CuSc$_{5}$Se$_{6}$S$_{2}$ (space group R3m); DFT-HSE06; unit cell volume (hexagonal axes) 990.3 Å³; number of formula units Z 3; volume per atom 23.58 Å³
Ag$_{6}$PO$_{5}$Br (space group F$\bar{4}$3m); SG4; volume of the unit cell 832.1 Å³; number of formula units Z 4
ordered AlSb$_{0.75}$P$_{0.25}$ (space group P$\bar{4}$3m); DFT-HSE06; cell volume V (8 atoms) 215.0 Å³; volume per atom 26.87 Å³
Cd$_{4}$Mg$_{2}$Te$_{5}$S (space group Cm); DFT-PBEsol (remark: doubtful: it relaxed to a cell whose proportions differ from the given one's by over 8%); unit cell volume 767.0 Å³; number of formula units Z 2
potassium tetrafluoroindate (KInF$_{4}$) (space group I$\bar{4}$m2); DFT-PBE; cell volume (12 atoms) 217.6 Å³
Ag2Zn2AlGaTe6 (space group P1); PET-OMat-S (machine-learned potential); conventional cell volume 371.9 Å³; number of formula units Z 1; volume per atom 30.99 Å³
Pb$_{3}$Yb (space group Pm$\bar{3}$m); DFT-r2SCAN; unit-cell volume (4 atoms) 115.2 Å³; volume per atom 28.81 Å³
In$_{4}$Pd$_{3}$Ni (space group Im$\bar{3}$m); DFT-r2SCAN; conventional cell volume 272.0 Å³; number of formula units Z 2; volume per atom 17.00 Å³
Li4AgI (space group R-3m); optB86b-vdW; cell volume (hexagonal axes) 736.6 Å³; number of formula units Z 6
BeMnGeSiAs$_{4}$ (space group I$\bar{4}$); BEEF-vdW; cell volume V 351.6 Å³; number of atoms in the cell 16; volume per atom 21.98 Å³
V$_{2}$TaC (space group Cmcm); DFT-r2SCAN; cell volume V 188.5 Å³; number of atoms in the cell 16
NiFeTe$_{2}$ (space group P$\bar{3}$m1); DFT-PBEsol; volume of the conventional unit cell (4 atoms) 68.35 Å³